Simulation summary

monoclinic copper(II) oxide
functional: r2SCAN+U
remark: without scattering by spins
κL along a at 300 K (BTE, r2SCAN+U): 67.54 W/m·K
b-axis κL at 300 K from the phonon BTE with r2SCAN+U: 44.58 W/m·K
lattice thermal conductivity along the c axis at 300 K (BTE, r2SCAN+U): 34.21 W/m·K
largest eigenvalue of κ_lat (r2SCAN+U, phonon BTE, T = 300 K): 68.95 W/m·K
directionally averaged isotopically pure lattice thermal conductivity κ_lat at 300 K from the Boltzmann transport equation with r²SCAN+U: 49.79 W/m·K
experiment: thermal conductivity = 17.7 W/(m K) (ceramic, 311 K, bulk density 6.76 g/cm3), thermal conductivity = 13.5 W/(m K) (298 K)

orthorhombic CoCu₂TeO₆ (space group I2₁2₁2₁)
functional: r2SCAN+U+rVV10
remark: without scattering by spins
κL along a at 300 K (BTE, r2SCAN+U): 2.08 W/m·K
b-axis κL at 300 K from the phonon BTE with r2SCAN+U: 2.15 W/m·K
lattice thermal conductivity along the c axis at 300 K (BTE, r2SCAN+U): 2.03 W/m·K
directionally averaged isotopically pure lattice thermal conductivity κ_lat at 300 K from the Boltzmann transport equation with r²SCAN+U: 2.09 W/m·K
largest eigenvalue of κ_lat (r2SCAN+U, phonon BTE, T = 300 K): 2.15 W/m·K